First-principles data

PBEsol+DMFT run on ScMnCo2C [No. 123] finished: electronic heat capacity coefficient γ = 45.075 mJ/(mol K²)
PBEsol+DMFT run on TiWN [No. 157] finished: electronic heat capacity coefficient γ = 3.408 mJ/(mol K²)
PBEsol+DMFT run on Lu2Ni2In, slab cut parallel to the (100) plane, t ≈ 7 Å, outermost Lu atoms replaced with La finished: electronic heat capacity coefficient γ = 6.415 mJ/(mol K²)
PBEsol+DMFT run on TiCo4Al3 [I4/mmm], at 9 GPa finished: electronic heat capacity coefficient γ = 23.832 mJ/(mol K²)
PBEsol+DMFT run on HfV2O [Cmmm] finished: electronic heat capacity coefficient γ = 15.224 mJ/(mol K²)
PBEsol+DMFT run on Ni2Se3 [R-3c], (0001) surface, 5.2 Å film finished: electronic heat capacity coefficient γ = 22.500 mJ/(mol K²)
PBEsol+DMFT run on Sc4FeZn [P4/mmm] finished: electronic heat capacity coefficient γ = 13.062 mJ/(mol K²)
PBEsol+DMFT run on α-cobalt (0001) (Co) [No. 194], 17.9 Å thin film finished: electronic heat capacity coefficient γ = 15.64 mJ/(mol K²)
PBEsol+DMFT run on Sc2Ni2Zn [Immm], -1.5% biaxial strain in the (010) plane finished: electronic heat capacity coefficient γ = 8.390 mJ/(mol K²)
PBEsol+DMFT run on Hf2Ru [No. 139] finished: electronic heat capacity coefficient γ = 6.837 mJ/(mol K²)
PBEsol+DMFT run on CoTe5 [No. 65] finished: electronic heat capacity coefficient γ = 10.782 mJ/(mol K²)
PBEsol+DMFT run on rutile vanadium dioxide (101) (VO2), 4.8 Å thin film finished: electronic heat capacity coefficient γ = 12.057 mJ/(mol K²)